DFT results

Co₂Pd₂Ni₃ (Cm), [010], [100] shear strain component = +4.5% by PBEsol+DMFT (remark: doubtful: differences from other cells or methods may come from unequal k-meshes, smearings or other settings) -> electronic heat capacity coefficient γ 230.30 mJ/(mol K²)
HoSeF (Pnma) by r2SCAN -> isochoric heat capacity (50 K) 23.4 J/(mol K), isochoric heat capacity (100 K) 46.2 J/(mol K), isochoric heat capacity (200 K) 63.3 J/(mol K), isochoric heat capacity (298 K) 69.0 J/(mol K), isochoric heat capacity (600 K) 73.2 J/(mol K), isochoric heat capacity (1000 K) 74.1 J/(mol K)
CaFe₃Si₂ (P6/mmm) by r2SCAN -> energy above hull 96 meV/atom, cohesive energy 4.49 eV/atom, states at Fermi level 0.64 per eV per atom, unenhanced Sommerfeld coefficient 9.06 mJ/(mol K²), density 5.00 g/cm³
Ti₄AgBi (Cmmm) by r2SCAN -> energy above hull 59 meV/atom, cohesive energy 4.07 eV/atom, states at Fermi level 0.54 per eV per atom, unenhanced Sommerfeld coefficient 7.62 mJ/(mol K²), density 7.60 g/cm³, formation energy with spin-orbit coupling -0.068 eV/atom
MgAu2Al (P4/mmm) by r2SCAN -> lowest optical phonon at the zone centre (negative if imaginary) 34.81 cm⁻¹, mean linear thermal expansion coefficient at 300 K 20.73 10⁻⁶/K, mean Grüneisen parameter at 300 K 3.040, heat capacity at constant pressure at 300 K 100.68 J/(mol K), entropy at 298.15 K 166.92 J/(mol K)
LaRhIn₂ (Cmcm) by r2SCAN -> energy above hull 0.0 meV/atom, cohesive energy 4.31 eV/atom, states at Fermi level 0.40 per eV per atom, unenhanced Sommerfeld coefficient 3.76 mJ/(mol K²), density 8.42 g/cm³
amorphous B₀.₇₆N₀.₂₄ (ρ = 2.393 g/cm³) by r2SCAN+rVV10 (remark: a learned potential made the glass) -> vibrational entropy at 300 K 0.873 k_B per atom, zero-point energy 129 meV/atom
MoRu₃ (P6₃/mmc) by r2SCAN -> isochoric heat capacity (50 K) 18.8 J/(mol K), isochoric heat capacity (100 K) 59.2 J/(mol K), isochoric heat capacity (200 K) 86.8 J/(mol K), isochoric heat capacity (298 K) 93.6 J/(mol K), isochoric heat capacity (600 K) 98.0 J/(mol K), isochoric heat capacity (1000 K) 99.2 J/(mol K)
CoAl₂Cl₈ (C2/c) by r2SCAN+U+rVV10 -> isochoric heat capacity (50 K) 84 J/(mol K), isochoric heat capacity (100 K) 156 J/(mol K), isochoric heat capacity (200 K) 220 J/(mol K), isochoric heat capacity (298 K) 244 J/(mol K), isochoric heat capacity (600 K) 266 J/(mol K), isochoric heat capacity (1000 K) 272 J/(mol K)
amorphous Zr₀.₆₃Ti₀.₂₇Al₀.₁ by r2SCAN (remark: a learned potential made the glass) -> states at Fermi level 1.1 per eV per atom, bare Sommerfeld coefficient 3.1 ×10⁻⁴ k_B/K per atom
Co₃GaAl₂ (P4/mmm) by PBEsol+DMFT -> electronic heat capacity coefficient γ 7.380 mJ/(mol K²)
BaMn3O6 (C2/m) by r2SCAN -> energy above hull 49 meV/atom, cohesive energy 5.18 eV/atom, states at Fermi level 0.15 per eV per atom, unenhanced Sommerfeld coefficient 3.5 mJ/(mol K²), density 5.76 g/cm³